Q: What does DFT (r2SCAN) give for Hf4C2Bi in R-3m?
A: The L* value is 75, the color coordinate a* is 2, the color parameter b* is 17 and the colour coordinate C* (CIELAB) is 17.

Q: What does rVV10 give for W-site vanadium in WMoSe2Te2 in P-3m1 (1 in 6)?
A: The theoretical maximum gap around the Fermi energy is 0.241 eV and the theoretical energy of the lowest unoccupied state relative to the highest occupied state is 0.000 eV.